K3YBi2Se6 [C2/m]
functional: r2SCAN+rVV10
energy above hull (E_hull): 0.0 meV/atom
E_coh: 3.67 eV per atom
crystallographic density Dx: 5.15 g/cm³
spin-orbit-corrected formation energy per atom: -1.253 eV per atom

LiNi2IrO6 [R3]
functional: r²SCAN
maximum local magnetic moment: 1.24 μB
magnetisation μ0M: 0.00 T
abs(P(EF)): 100 %

monoclinic CuZnGe2O6 [C2/c]
functional: r²SCAN
energy separation to the next valence band of the same spin: 0.50 eV

orthorhombic Ba2ZnN [Pnma]
functional: r2SCAN+rVV10
electronic density of states at the Fermi level N(EF): 0.47 per eV per atom

monoclinic La2MgNbO6 [P21/c]
functional: r²SCAN
Vzz at the La nucleus: -11.3 ×10²¹ V/m²
asymmetry parameter of the electric field gradient at La: 0.41
La quadrupolar coupling constant CQ (absolute value): 56.4 MHz
highest-frequency La NQR line: 11.9 MHz
Vzz at the Mg nucleus: -0.22 ×10²¹ V/m²
asymmetry parameter of the electric field gradient at Mg: 0.96

cubic PtGeTe [P213]
functional: r²SCAN
minimum platinum–germanium bond distance d_min: 2.54 Å
minimum germanium–tellurium bond distance d_min: 2.67 Å

rhombohedral Ti2CAs [R-3m]
functional: SevenNet-0 (machine-learned potential)
remark: doubtful: it relaxed to a cell whose proportions differ from the given one's by over 8%
lowest optical-branch frequency at the BZ center (negative for an imaginary mode): 149.8 cm⁻¹

Au [Im-3m], (110) surface, ending in Au over Au
functional: r²SCAN
direction-averaged surface stress (tensile positive): 2.0 N/m

cubic AgAlCr4Te8 [F-43m]
functional: r2SCAN+rVV10
theoretical VBM–CBM gap: 0.12 eV

Y2Ni3CuP4 [P-4m2]
functional: r²SCAN
interband contribution to ε2 at 3 eV: 13
interband contribution to ε2 at 5 eV: 8.9

SrAuP, (100) slab, film thickness ~8 Å, plane indexed on the ordered lattice, Cu replacing the outermost Au atoms
functional: r²SCAN
density of electronic states g(E) within roughly 0.2 eV on either side of the Fermi level: 0.290 states/eV per atom

Bi2Te2O7 [C2/m], +2% uniaxial strain along [100], other dimensions held
functional: GGA-PBEsol
lowest optical-branch frequency at the BZ center (negative for an imaginary mode): -63.90 cm⁻¹
relative permittivity εr (electronic contribution, averaged over directions): 5.408
n_avg (long-wavelength limit, mean over directions): 2.326